First-principles data

Compound & Symmetry & Theory & Remark & Enthalpy of mixing ΔH_mix from the C2/m end members Ta5Cu and Ta5Pd [meV per atom] \\
\hline
Ta10CuPd & P-1 & MS-B86bl & doubtful: it includes the strain energy of another functional's geometry & 5.033 \\